Q: What does DFT (LDA) give for YScIn2N4 in I-4m2, #119?
A: The volume of the conventional unit cell is 198.1 Å³ and the number of formula units Z is 2.

Task: estimate the DFT-PBEsol result for BaFe2Sb2 in I4/mmm (remark: not the ground state).
Answer: volume of the conventional unit cell 226.9 Å³ and number of atoms in the cell 10

Q: What does DFT-HSE06 give for KScZr2O6 in Imm2, #44?
A: The volume of the conventional unit cell is 257.6 Å³, the number of atoms in the cell is 20 and the volume per atom is 12.88 Å³.

Task: estimate the BEEF-vdW result for CaZn2Al2 in P4/nmm, #129.
Answer: volume of the conventional unit cell (10 atoms) 199.3 Å³ and volume per atom 19.93 Å³

Q: What does DFT-HSE06 give for PbGe3Si in Imm2?
A: The volume of the conventional unit cell (20 atoms) is 507.9 Å³.

Q: What does DFT-PBEsol give for TaNb3N4 in Cm, #8?
A: The volume of the conventional unit cell is 170.5 Å³ and the number of formula units Z is 2.

Q: What does PBEsol+D3(BJ) give for BaSrGeAs2 in P2_1, #4?
A: The volume of the conventional unit cell is 549.7 Å³ and the number of atoms in the cell is 20.

Task: estimate the DFT-r2SCAN result for ZnCd3As4P4 in P1.
Answer: volume of the conventional unit cell 274.1 Å³ and number of formula units Z 1

Q: What does DFT-PBEsol give for PbZrO3 in Amm2, #38?
A: The volume of the conventional unit cell (Z = 2) is 144.6 Å³.

Task: estimate the r2SCAN+rVV10 result for Na3CeAc2Se6 in C2/m.
Answer: volume of the conventional unit cell 699.6 Å³, number of formula units Z 2 and volume per atom 29.15 Å³

Task: estimate the DFT-r2SCAN result for TiCo2PdSi4 in Pm.
Answer: volume of the conventional unit cell (Z = 1) 104.2 Å³

Task: estimate the DFT-PBEsol result for Cd2SSe in P3m1.
Answer: volume of the conventional unit cell (4 atoms) 105.9 Å³ and volume per atom 26.49 Å³

Q: What does PBE+U give for Sr2Mg2MnF10 in C2/m, #12?
A: The volume of the conventional unit cell (Z = 4) is 799.2 Å³.

Q: What does GFN1-xTB (tight binding) give for MoWS4 in Cm?
A: The volume of the conventional unit cell is 206.1 Å³ and the number of formula units Z is 2.

Q: What does DFT-PBEsol give for CaRhSiN in P4/nmm, #129?
A: The volume of the conventional unit cell (8 atoms) is 123.3 Å³.

Q: What does DFT (LDA) give for Ti4CN3 in Cmmm, #65?
A: The volume of the conventional unit cell (16 atoms) is 147.4 Å³ and the volume per atom is 9.212 Å³.